At the r²SCAN level, Ti4CoIr (space group Pmn2_1) shows a unit cell volume (12 atoms) of 187.8 Å³.
At the r²SCAN level, ScNbO4 (space group I4_1/a) shows a unit cell volume (Z = 4) of 262.2 Å³.
According to r2SCAN0, Ba8Zr7VO24 (space group I4/mmm) has a unit cell volume of 2294 Å³ and a number of formula units Z of 4.
At the optB86b-vdW level, PbMgS2 (space group P3m1) shows a unit cell volume of 112.1 Å³, a number of atoms in the cell of 4 and a volume per atom of 28.03 Å³.
According to PBEsol, K2LiScI6 (space group I4/m) has a unit cell volume of 727.4 Å³ and a number of atoms in the cell of 20.
At the r2SCANh level, Sr2GaTaO6 (space group I4/m) shows a unit cell volume (Z = 2) of 243.4 Å³.
According to r2SCAN+U, Co3F7 (space group P-1) has a unit cell volume (Z = 2) of 252.8 Å³.
According to r²SCAN, Ag4CaSb2 (space group R-3m) has a unit cell volume (hexagonal axes, 21 atoms) of 469.6 Å³.
According to r2SCAN+rVV10, HfZrRh2As2 (space group P-4m2) has a unit cell volume of 110.2 Å³, a number of formula units Z of 1 and a volume per atom of 18.37 Å³.
At the PET-OMat-S (machine-learned potential) level, ZrTi2N3 (space group Fmmm) shows a unit cell volume of 254.6 Å³, a number of atoms in the cell of 24 and a volume per atom of 10.61 Å³.
According to r²SCAN, SrTiF6 (space group R-3m) has a unit cell volume (hexagonal axes, Z = 3) of 309.8 Å³ and a volume per atom of 12.91 Å³.
At the r2SCAN+rVV10 level, Cu2CdSiS4 (space group I-42m) shows a unit cell volume (16 atoms) of 301.1 Å³ and a volume per atom of 18.82 Å³.
At the r2SCAN+rVV10 level, K5EuTaP4 (space group Cc) shows a unit cell volume of 1328 Å³, a number of formula units Z of 4 and a volume per atom of 30.18 Å³.
At the PBEsol level, Ag3TaS3Se (space group R3m) shows a unit cell volume (hexagonal axes, 24 atoms) of 645.1 Å³.
According to rSCAN, CdSb2 (space group Pna2_1) has a unit cell volume of 433.2 Å³ and a number of formula units Z of 4.
At the r²SCAN level, NiGa (space group P6/mmm) shows a unit cell volume of 83.22 Å³ and a number of formula units Z of 3.
According to LDA, NaMnSe2 (space group I-4m2) has a unit cell volume of 169.5 Å³ and a number of atoms in the cell of 8.
According to PBEsol, MgSn3O4 (space group Amm2) (remark: doubtful: the cells may differ in a second way, such as a distortion that only some of them made, so their differences needn't come from the stated change) has a unit cell volume (16 atoms) of 254.1 Å³ and a volume per atom of 15.88 Å³.
According to PBE, Ce2Ti7N11 (space group C2/m) has a unit cell volume (40 atoms) of 432.4 Å³.
According to HSE06, CdCN2 (space group I-4m2) has a unit cell volume of 135.6 Å³, a number of formula units Z of 2 and a volume per atom of 16.94 Å³.
At the r²SCAN level, PbTe2 (space group Pnnm) shows a unit cell volume of 236.7 Å³ and a number of atoms in the cell of 6.
At the rVV10 level, VTe2 (space group P-3m1) shows a unit cell volume of 80.18 Å³, a number of formula units Z of 1 and a volume per atom of 26.73 Å³.
At the r2SCAN+rVV10 level, Ba2ThPuS6 (space group P21/c) shows a unit cell volume of 571.2 Å³ and a number of formula units Z of 2.
According to optB88-vdW, LaAlO3 (space group I4/mcm) has a unit cell volume (Z = 4) of 223.7 Å³.
At the r²SCAN level, BaCe2Se3 (space group P-3m1) (remark: doubtful) shows a unit cell volume (6 atoms) of 180.4 Å³.
At the r²SCAN level, Cu2Ag3 (space group P4/nmm) shows a unit cell volume of 149.6 Å³, a number of atoms in the cell of 10 and a volume per atom of 14.96 Å³.
According to r²SCAN, CaPd5C3 (space group P2_1/c) has a unit cell volume of 1022 Å³ and a number of atoms in the cell of 72.
At the r2SCAN+rVV10 level, KCuTe (space group P-6m2) shows a unit cell volume (3 atoms) of 84.39 Å³ and a volume per atom of 28.13 Å³.
According to r²SCAN, rock salt LaSb has a unit cell volume (8 atoms) of 282.3 Å³.
According to r²SCAN, elpasolite-type K2NaGaF6 has a unit cell volume of 554.0 Å³ and a number of atoms in the cell of 40.
According to r²SCAN, Sr2ZnGa3 (space group Cm) has a unit cell volume (12 atoms) of 280.7 Å³.
According to r2SCAN+SOC, Sc3RuGa2Al3 (space group P-62m) has a unit cell volume (9 atoms) of 158.2 Å³.